CaBa3Se4 in Cmmm, #65; r2SCAN and r2SCAN+rVV10; electronic contribution to the dielectric constant: 4.92; ε_ionic: 8.20; real part of the refractive index: 2.22; birefringence: 0.005; sub-bandgap reflectance: 0.143; αel: 36.3 Å³ per formula unit
RhCo3As4 in Pm, #6; DFT-r2SCAN; unscreened plasma frequency: 3.35 eV; root-mean-square Fermi velocity: 4.42 ×10⁵ m/s; bulk resistivity × electron mean free path: 20.5 ×10⁻¹⁶ Ω m²; minimum unscreened plasma frequency: 2.52 eV; ħω_p (max): 4.23 eV; ρλ along the most favorable axis: 12.9 ×10⁻¹⁶ Ω m²
AuPd14Te in Amm2, #38; DFT-r2SCAN; Te-site Vzz: 10.1 ×10²¹ V/m²; (Vxx − Vyy)/Vzz at the Te site: 0.14
ScCoY3S7 in P6_3, #173; SevenNet-0 (machine-learned potential); formation energy: -1.6 eV per atom
pyrochlore Ru2Gd2O7; DFT-r2SCAN; Gd-site Vzz: -23.9 ×10²¹ V/m²; (Vxx − Vyy)/Vzz at the Gd site: 0.07; absolute value of the nuclear quadrupole coupling constant of gadolinium: 733 MHz; highest-frequency Gd NQR line: 367 MHz; Ru-site Vzz: -16.4 ×10²¹ V/m²; (Vxx − Vyy)/Vzz at the Ru site: 0.07
GaCuCaBa in R3m, #160; r2SCAN+rVV10; incompressibility: 21 GPa
Cu2Mg2CaSi2 in R-3m, #166; DFT-r2SCAN; modulus of rigidity: 53.3 GPa; Young's modulus of elasticity: 128 GPa; Poisson coefficient: 0.20; ρ_calc: 3.60 g/cm³; bulk modulus −V(∂P/∂V): 68.6 GPa; A^U: 0.51
Sr8AsP5 in I-4, #82; r2SCAN+rVV10; mean Sr Bader volume: 19.9 Å³; mean As Bader volume: 40.9 Å³; mean P Bader volume: 39.1 Å³
InSc5N6 in Pmmm, #47; SevenNet-0 (machine-learned potential); lowest zone-center optical phonon frequency (negative if imaginary): 108.1 cm^-1
YNi2Si2 in I4/mmm; DFT-r2SCAN; modulus of rigidity: 78.4 GPa; Young's modulus of elasticity: 199 GPa; Poisson coefficient: 0.27; ρ_calc: 5.89 g/cm³; bulk modulus −V(∂P/∂V): 146 GPa; A^U: 0.19
ScZrAs in P4/nmm; DFT-r2SCAN; Sc-site Vzz: -3.85 ×10²¹ V/m²; (Vxx − Vyy)/Vzz at the Sc site: 0.00; absolute value of the nuclear quadrupole coupling constant of scandium: 20.5 MHz; highest-frequency Sc NQR line: 4.38 MHz; Zr-site Vzz: -0.89 ×10²¹ V/m²; (Vxx − Vyy)/Vzz at the Zr site: 0.00
InTaTiC in P-6m2, #187; DFT-r2SCAN; 5p-projected electron count per In site in the occupied bands: 2.3; EF-referenced center of mass of the occupied In 5p partial DOS: -3.40 eV; 2p-projected electron count per C site in the occupied bands: 3.3; EF-referenced center of mass of the occupied C 2p partial DOS: -4.39 eV
MgCd4Te5 in R3m; DFT-PBEsol; lowest zone-center optical phonon frequency (negative if imaginary): 20.41 cm^-1
amorphous Si57Al24Zr10B9 oxynitride with 16% N; r2SCAN+rVV10 (remark: a learned potential made the glass); compressional wave velocity: 6.51 km s⁻¹; shear wave velocity: 3.74 km s⁻¹
Nb4V3WAl4 in P2/m; DFT-r2SCAN; density of states N(E) averaged over approximately EF ± 0.4 eV: 0.756 states/eV per atom; highest zone-center phonon frequency of the computed cell: 517.2 cm^-1; mixing energy relative to NbVAl and NbWAl in the Imma structure: -9.059 meV atom⁻¹
CoRh6Ni in I4/mmm; PET-OMat-S (machine-learned potential); G_VRH: 119.7 GPa; Young's modulus (Voigt–Reuss–Hill average): 302.9 GPa; highest zone-center phonon frequency of the computed cell: 238.1 cm^-1; Poisson's ratio (Voigt–Reuss–Hill average): 0.266; longitudinal sound velocity vl (polycrystalline): 5.732 km s⁻¹; transverse sound velocity vt of the polycrystalline aggregate: 3.238 km s⁻¹
BiIn4Te3 in I4/mmm, #139; DFT-HSE06; density of states N(E) averaged over approximately EF ± 0.4 eV: 0.315 states/eV per atom
Cu2RhFe in I-4m2, #119; DFT-r2SCAN; Fe-site Vzz: -1.82 ×10²¹ V/m²; (Vxx − Vyy)/Vzz at the Fe site: 0.00; Rh-site Vzz: 0.52 ×10²¹ V/m²; (Vxx − Vyy)/Vzz at the Rh site: 0.00
Th2LiK3O6 in C2/m, #12; DFT-r2SCAN; 3p-projected electron count per K site in the occupied bands: 6.0; band center ε_3p − E_VBM of occupied K states: -12.26 eV; 6d-projected electron count per Th site in the occupied bands: 1.5; band center ε_6d − E_VBM of occupied Th states: -1.88 eV; 5f-projected electron count per Th site in the occupied bands: 0.7; band center ε_5f − E_VBM of occupied Th states: -0.83 eV
PuSc3Li4S8 in R-3m, #166; DFT-r2SCAN; electron band mass: 0.76 m₀
C7H3F2N in P2_1/m, #11, at 1.5 GPa; optB88-vdW (remark: doubtful); harmonic mean of the directional hole effective masses: 2.912 m₀
Au3Cu4YO12 in Im-3, #204; DFT-r2SCAN; density-of-states mass of conduction electrons: 6.5 m₀; effective conduction band density of states (300 K): 4.2e+20 cm⁻³; ΔE to next CB (same spin): 0.00 eV; effective hole mass: 1.1 m₀; hole DOS effective mass: 2.2 m₀; VB effective density of states at 300 K: 8e+19 cm⁻³
hexagonal Ti2AlN(0001)/orthorhombic SiS2(100) junction; r2SCAN+rVV10 (remark: this method failed a lab check: work of separation); work of separation: 2.74 J m-2
KCmO2 in R-3m; DFT-r2SCAN; E(VB) − E(VB−1) in the spin channel of the valence-band maximum: 0.07 eV